Calculated properties

Within r2SCAN, Ba2Pd6GaAs in R-3m is found to have a 5d-projected local density of states at the Fermi level per eV per barium atom of 0.066, a 4d-projected local density of states at the Fermi level per eV per palladium atom of 0.13, a 4s-projected local density of states at the Fermi level per eV per gallium atom of 0.001, a 4p-projected local density of states at the Fermi level per eV per gallium atom of 0.065, a 4s-projected local density of states at the Fermi level per eV per arsenic atom of 0.001 and a 4p-projected local density of states at the Fermi level per eV per arsenic atom of 0.25.
Oxygen-site chlorine (Cl_O) in strontium molybdenum oxide SrMoO4 in P2_1/c, #14 (4e (0.34, 0.6, 0.01)) was studied in r²SCAN with HSE06 band edges (remark: further charges may be stable), where its trap level Et − Ev (0/+) equals 3.94 eV and its trap depth Ec − Et (0/+) equals 1.80 eV.
ZnCd5S3Se3 in R3, #146 was studied in MACE-MPA-0 (machine-learned potential), where its lowest Γ-point phonon frequency excluding acoustic modes (imaginary reported as negative) equals 39.15 cm^-1.
Within HSE06, strontium-site hafnium (Hf_Sr) in cubic TiSrO3 in Pm-3m, #221 (remark: further charges may be stable; The perfect crystal gains by a distortion that a defect or a carrier set off in another calculation, so it is probably unstable at 0 K, and these numbers are for the undistorted form) is found to have a trap level Et − Ev (+/2+) of 3.34 eV, a trap depth Ec − Et (+/2+) of 0.00 eV, a trap level Et − Ev (0/+) of 3.34 eV and a trap depth Ec − Et (0/+) of 0.00 eV.
Within r2SCAN, intermetallic Ni14PtZn in Amm2, #38 is found to have a DOS at the Fermi level of 1.06 per eV per atom.
Within r²SCAN+rVV10, CH4I in Ama2 is found to have a total DOS at the Fermi energy calculated with SOC of 0.10 per eV per atom.
Within vdW-DF2, Zn2Mo3O8 in P63mc is found to have a ΔHf of -2.06 eV atom⁻¹.
Rb3PuF7 in Cm was studied in r²SCAN+U, where its V/N equals 21.3 Å3/atom.